Computed values

r2SCAN+U run on H3La3O8V (space group P21/m) finished: hole effective mass along b = 13 m0
r2SCAN+rVV10 run on O8S2Zr (space group C2/m) finished: E_onset (α = 10 μm⁻¹) = 4.674 eV, reflectance (589 nm) = 8.741 %, index of refraction at 589 nm = 1.839, Im(ñ) at 589 nm = 0.000, index of refraction at 193 nm = 1.971, Im(ñ) at 193 nm = 0.214
DFT-r2SCAN run on rhodium antimonide (Rh3Sb) (space group Pmmn) (remark: the magnetic order is undecided) finished: maximum local magnetic moment = 0.36 μB, saturation magnetization = 0.14 T, magnitude of the spin polarization at the Fermi level = 20 %, magnetic energy difference ΔE = E_other − E_FM (lowest-energy other order) = 0.0 meV per magnetic atom
DFT-r2SCAN run on iron nickel boride (Fe3NiB2) (space group Fmm2) finished: modulus of the boron nuclear quadrupole coupling e²Qq/h = 0.806 MHz, highest nuclear quadrupole resonance frequency of boron = 0.410 MHz